1. Sr3Nd2Sn4 in P21/c: r2SCAN G 23 GPa, Young's modulus of elasticity 57 GPa
2. hexagonal GaZr₄C₂Sb in P-6m2, No. 187: r2SCAN G 77.7 GPa, Young's modulus of elasticity 196 GPa, ν 0.26, D_calc 6.89 g/cc, bulk modulus 137 GPa, A^U 0.14
3. Li4La3Ge4 in Immm: r2SCAN G 41.7 GPa, Young's modulus of elasticity 101 GPa, ν 0.21, D_calc 5.15 g/cc, bulk modulus 56.3 GPa, A^U 0.37
4. monoclinic Zn₂SeO₇Te in P2₁, No. 4: r2SCAN G 24.3 GPa, Young's modulus of elasticity 62.7 GPa, ν 0.29, D_calc 4.98 g/cc, bulk modulus 44.3 GPa, A^U 0.75
5. tetragonal Zn₂AuMn in I-4m2, No. 119: r2SCAN G 30.6 GPa, Young's modulus of elasticity 84.1 GPa, ν 0.37, D_calc 10.6 g/cc, bulk modulus 112 GPa, A^U 2.6
6. triclinic Bi₂AsS₂ in P-1, No. 2: r²SCAN+D4 G 10 GPa, Young's modulus of elasticity 25 GPa
7. SrCuN in Pnma: r2SCAN G 36.8 GPa, Young's modulus of elasticity 94.6 GPa, ν 0.29, D_calc 5.15 g/cc, bulk modulus 73.9 GPa, A^U 0.20
8. tetragonal Sn₄Pd₃MgBa₂ in P-4m2, No. 115: r2SCAN G 24.8 GPa, Young's modulus of elasticity 66.1 GPa, ν 0.33, D_calc 7.15 g/cc, bulk modulus 65.4 GPa, A^U 0.47
9. monoclinic RuSc₂Si₂ in C2/m, No. 12: r2SCAN G 75.8 GPa, Young's modulus of elasticity 190 GPa, ν 0.25, D_calc 4.79 g/cc, bulk modulus 129 GPa, A^U 0.17
10. triclinic WYN₂ in P-1, No. 2: r2SCAN G 146 GPa, Young's modulus of elasticity 365 GPa
11. YRuSb2 in P4/nmm: r2SCAN G 48.9 GPa, Young's modulus of elasticity 124 GPa, ν 0.26, D_calc 7.81 g/cc, bulk modulus 86.2 GPa, A^U 0.22
12. AlCrSnO6 in P42nm: r²SCAN+U G 117 GPa, Young's modulus of elasticity 298 GPa, ν 0.28, D_calc 5.39 g/cc, bulk modulus 221 GPa, A^U 1.1